Computed values

A substitutional Bi impurity at the La site (BiLa) in O$_{60}$La$_{20}$Al$_{20}$ glass was studied in HSE06 (remark: this method missed its lab check; a learned potential made the glass), where its standard deviation over sites of the vertical level above valence band (charge +1 to 0) equals 0.27 eV and its standard deviation over sites of the vertical level above valence band (charge -1 to 0) equals 0.50 eV.

Cl on O's site in amorphous Hf2Si2O5N2 was studied in HSE06 (remark: this method missed its lab check in oxides; a learned potential made the glass; only 3 of 6 sites gave a value), where its standard deviation over sites of the vertical level above valence band (charge 0 to +1) equals 0.25 eV and its standard deviation over sites of the vertical level above valence band (charge 0 to -1) equals 0.14 eV.